DFT results

| Crystal | Space group | System | Method | Remark | Result | expt. |
|---|---|---|---|---|---|---|
| Ga3SmK3B12S12I | P6_322, #182 | - | r2SCAN shifted to the HSE06 gap | - | zero-frequency electronic refractive index 2.08; electronic part of the relative permittivity (ε_el) 4.31; n(589 nm) 2.15; optical anisotropy Δn in the long-wavelength limit 0.027; birefringence at a wavelength of 589 nm 0.034; Abbe's number 21 | - |
| CoTcTh | Imma, #74 | double counting: fixed, kelvin: 300 | PBEsol+DMFT at 300 K with a fixed double counting | - | relative DMFT spectral weight of the magnetic ions at the poorer gap edge (taken as 0 for no gap or a gap set by a wide band) 0.00 % | - |
| AlZn3Cu6 | P2_1/m, #11 | - | r²SCAN | - | Fermi-level DOS projected onto Cu 3d orbitals (per eV per Cu atom) 0.078; Fermi-level DOS projected onto Zn 3d orbitals (per eV per Zn atom) 0.007; Fermi-level DOS projected onto Al 3p orbitals (per eV per Al atom) 0.38 | - |
| Ga4Rh5Zr | P4/mmm, #123 | - | r²SCAN | - | Fermi-level DOS projected onto Zr 4d orbitals (per eV per Zr atom) 1.12; Fermi-level DOS projected onto Rh 4d orbitals (per eV per Rh atom) 0.31; Fermi-level DOS projected onto Ga 4s orbitals (per eV per Ga atom) 0.034; Fermi-level DOS projected onto Ga 4p orbitals (per eV per Ga atom) 0.097 | - |
| NbICl3 | Immm, #71 | - | r2SCAN+rVV10 | - | electron effective mass m_e* along the c direction 1.9 mₑ; b-axis electron effective mass 4.7 mₑ; a-axis electron effective mass 5.0 mₑ | - |
| silicon | - | (N_i + As_Si) complex | r²SCAN | - | metastable ε(+2/+1) − E_v -0.05 eV; metastable ε(+1/0) − E_v -0.10 eV | - |
| Ni4BaO8 | R-3m, #166 | - | r2SCAN+U | - | vibrational Helmholtz free energy at 50 K 76 meV per atom; vibrational Helmholtz free energy at 100 K 75 meV per atom; vibrational Helmholtz free energy at 200 K 68 meV per atom; vibrational Helmholtz free energy at 298 K 54 meV per atom; vibrational Helmholtz free energy at 600 K -20 meV per atom; vibrational Helmholtz free energy at 1000 K -173 meV per atom | - |
| zinc sulfide | P3m1, #156 | +2% biaxial strain in the (10-10) plane | HSE | - | c lattice constant 31.96 Å; crystallographic density D_x 3.956 g/cm³; mean nearest-neighbour distance 2.356 Å; shortest center-to-vertex distance in the Zn coordination polyhedron 2.355 Å; longest center-to-vertex distance in the Zn coordination polyhedron 2.382 Å; strain perpendicular to the (10-10) plane -1.543 % | unstrained ZnS (α (hexagonal), P63mc): density = 4.09 g/cm³ (theoretical density) |
| Bi2MgBa2 | Cmc2_1, #36 | point defect Mg_i, in the growth that favours it most | r2SCAN+rVV10 with HSE06 band edges | further charges may be stable | formation energy with the Fermi level at midgap 0.50 eV | - |
| NaRh2P4O14 | P-1, #2 | - | HSE | - | theoretical E_g (one spin channel) 3.49 eV | - |
| NaCeMgBr6 | P-31c | - | r2SCAN+U shifted to the HSE06 gap | - | refractive index at 589 nm (E ⊥ c) 1.72; index of refraction along c at a wavelength of 589 nm 1.69 | - |
| Y2AuGe | Amm2 | on the lattice of Y2PdGe | HSE | - | density of electronic states g(E) within roughly 0.2 eV on either side of the Fermi level 0.318 states/eV per atom; Fermi-surface average of v_F 4.755 10⁵ m/s | - |
| Cr4GeTe8 | F-43m, #216 | - | r2SCAN+rVV10 | - | one-dimensional rms displacement of Cr atoms at 0 K 0.046 Å; one-dimensional rms displacement of Ge atoms at 0 K 0.043 Å; one-dimensional rms displacement of Te atoms at 0 K 0.040 Å | - |
| YLa3O6 | Ia-3, #206 | - | r²SCAN | - | V/N 18 Å³ per atom | - |
| Ca2Ge7O16 | P-4b2, #117 | at 600 K | r²SCAN | - | frequency at 50% cumulative lattice thermal conductivity for 100 nm grains 88 cm^-1; frequency at 90% cumulative lattice thermal conductivity for 100 nm grains 332 cm^-1 | - |
| Co2Zr2Sc | P4/mbm, #127 | - | r²SCAN | - | Neel temperature 462 K; mean-field ordering temperature 553 K; asymptotic Curie temperature -121 K; magnon bandwidth W 477 meV; slowest spin-wave velocity v_sw 110 km s⁻¹ | - |